NiAl(110) on top of Sr-terminated orthorhombic perovskite-type SrZrO$_{3}$(101) / r2SCAN+rVV10 / spacing: 2.39 Å
CuZn(110) on ZrO2-ended BaZrO3(001) (cubic perovskite structure) / r2SCAN+rVV10 / spacing: 2.47 Å
Pd(001) on NbN(110) (rock salt structure) / r2SCAN+rVV10 / spacing: 1.98 Å
Pd(111) on top of Si-terminated X1 oxyorthosilicate-type La$_{2}$SiO$_{5}$(010) / r2SCAN+rVV10 / spacing: 1.96 Å
Pt(111) on top of rhombohedral perovskite-type LaAlO$_{3}$(10−14) / r2SCAN+rVV10 / spacing: 1.98 Å
Zr(0001) on top of fluorite-type BaF$_{2}$(111) / r2SCAN+rVV10 / spacing: 2.05 Å
Al3Sc(111) on Na2O(111) (antifluorite structure) / r2SCAN+rVV10 / spacing: 2.55 Å
Ta(110) on top of ZrO$_{2}$(110) (polar orthorhombic hafnia type) / r2SCAN+rVV10 / spacing: 1.43 Å
K(110) on top of HfO$_{2}$(101) (tetragonal zirconia type) / r2SCAN+rVV10 / spacing: 2.38 Å
CuAu(101) on top of fluorite-type SrF$_{2}$(111) / r2SCAN+rVV10 / spacing: 2.42 Å
Cu(001) on top of fluorite-type ThO$_{2}$(111) / r2SCAN+rVV10 / spacing: 2.10 Å
ML MoSe$_{2}$/NbN(100) / r2SCAN+rVV10 / spacing: 2.893 Å / work function of the contact: 3.131 eV / change of vacuum level on adding the sheet: 1.028 eV
W(110) on CaF2(111) (fluorite structure) / r2SCAN+rVV10 / spacing: 2.25 Å